According to r2SCAN+U, Mn2 O6 Sb1 V1 (P21/c) (temperature: 300 K) has a median free path (heat carriers) of 33 nm, a median speed (heat carriers) of 3.3 km/s and a median lifetime (heat carriers) of 9.4 ps.

According to r2SCAN+rVV10, chalcopyrite CdSnAs2 (temperature: 600 K) has a median free path (heat carriers) of 94 nm, a median speed (heat carriers) of 2.1 km/s and a median lifetime (heat carriers) of 44 ps.

According to r2SCAN+rVV10, Ge1 Te1 (Pnma) (temperature: 300 K) has a median free path (heat carriers) of 22 nm, a median speed (heat carriers) of 1.5 km/s and a median lifetime (heat carriers) of 13 ps.

According to DFT (r2SCAN), KPrF4 (Pnma) (at 600 K) has a median free path (heat carriers) of 5.7 nm, a median speed (heat carriers) of 2.3 km/s and a median lifetime (heat carriers) of 2.3 ps.

According to r2SCAN+U, O6 Sb1 Sc1 V1 (C2/c) (temperature: 600 K) has a median free path (heat carriers) of 17 nm, a median speed (heat carriers) of 3.6 km/s and a median lifetime (heat carriers) of 3.3 ps.

At the r2SCAN+rVV10 level, F4 Nb1 (I4/mmm) (temperature: 300 K) shows a median free path (heat carriers) of 4.5 nm, a median speed (heat carriers) of 4.5 km/s and a median lifetime (heat carriers) of 1.1 ps.

According to r2SCAN+U, Ba3 Hf2 O9 V1 (C2/m) (temperature: 600 K) has a median free path (heat carriers) of 8.2 nm, a median speed (heat carriers) of 2.5 km/s and a median lifetime (heat carriers) of 3.4 ps.

At the r2SCAN+U level, Ba1 Bi1 La1 Ni1 O6 (P1) (temperature: 300 K) shows a median free path (heat carriers) of 42 nm, a median speed (heat carriers) of 2.6 km/s and a median lifetime (heat carriers) of 13 ps.

At the DFT (r2SCAN) level, Ca3 Ga2 P4 (Pnnm) (temperature: 600 K) shows a median free path (heat carriers) of 18 nm, a median speed (heat carriers) of 3.1 km/s and a median lifetime (heat carriers) of 4.5 ps.

At the DFT (r2SCAN) level, Bi2ZnO6 (P-31m) (at 300 K) shows a median free path (heat carriers) of 16 nm, a median speed (heat carriers) of 2.4 km/s and a median lifetime (heat carriers) of 6.3 ps.

According to r2SCAN+rVV10, As2 Ca4 Te1 (Fd-3m) (temperature: 300 K) has a median free path (heat carriers) of 26 nm, a median speed (heat carriers) of 1.9 km/s and a median lifetime (heat carriers) of 13 ps.

According to r2SCAN+U, Ba2 Co1 In1 O5 (P21) (temperature: 300 K) has a median free path (heat carriers) of 20 nm, a median speed (heat carriers) of 2.2 km/s and a median lifetime (heat carriers) of 9.1 ps.

According to DFT (r2SCAN), type-II clathrate Ge (Fd-3m) (temperature: 600 K) has a median free path (heat carriers) of 310 nm, a median speed (heat carriers) of 2.9 km/s and a median lifetime (heat carriers) of 93 ps.

According to r2SCAN+rVV10, As2 K2 Ni1 (Cmcm) (temperature: 300 K) has a median free path (heat carriers) of 15 nm, a median speed (heat carriers) of 1.9 km/s and a median lifetime (heat carriers) of 7.3 ps.

According to DFT (r2SCAN), SrCuAs (P63/mmc) (at 300 K) has a median free path (heat carriers) of 24 nm, a median speed (heat carriers) of 2.4 km/s and a median lifetime (heat carriers) of 9.9 ps.

At the DFT (r2SCAN) level, TaN (I41md) (at 600 K) shows a median free path (heat carriers) of 240 nm, a median speed (heat carriers) of 2.7 km/s and a median lifetime (heat carriers) of 71 ps.

According to DFT (r2SCAN), Cu1 In2 P1 S2 (I-4m2) (temperature: 600 K) has a median free path (heat carriers) of 79 nm, a median speed (heat carriers) of 2.3 km/s and a median lifetime (heat carriers) of 34 ps.

According to r2SCAN+U, Hf1 Mn1 O3 (R-3) (temperature: 600 K) has a median free path (heat carriers) of 26 nm, a median speed (heat carriers) of 2.7 km/s and a median lifetime (heat carriers) of 7.2 ps.

According to r2SCAN+rVV10, Ba2 S3 Sr1 (P-3m1) (temperature: 600 K) has a median free path (heat carriers) of 28 nm, a median speed (heat carriers) of 2.2 km/s and a median lifetime (heat carriers) of 11 ps.

According to r2SCAN+rVV10, Cd1 In4 P4 S1 (R3m) (temperature: 300 K) has a median free path (heat carriers) of 180 nm, a median speed (heat carriers) of 2.2 km/s and a median lifetime (heat carriers) of 86 ps.

At the DFT (r2SCAN) level, BaCu2O2 (I41/amd) (at 300 K) shows a median free path (heat carriers) of 11 nm, a median speed (heat carriers) of 1.7 km/s and a median lifetime (heat carriers) of 6.0 ps.

At the DFT (r2SCAN) level, Al1 B1 Ba1 F2 O3 (P63/m) (temperature: 300 K) shows a median free path (heat carriers) of 12 nm, a median speed (heat carriers) of 2.6 km/s and a median lifetime (heat carriers) of 5.2 ps.

At the DFT (r2SCAN) level, cadmoindite (CdIn2S4) (temperature: 600 K) shows a median free path (heat carriers) of 62 nm, a median speed (heat carriers) of 2.6 km/s and a median lifetime (heat carriers) of 29 ps.

According to DFT (r2SCAN), Ba1 Ge4 O9 (P321) (temperature: 600 K) has a median free path (heat carriers) of 10 nm, a median speed (heat carriers) of 2.3 km/s and a median lifetime (heat carriers) of 4.0 ps.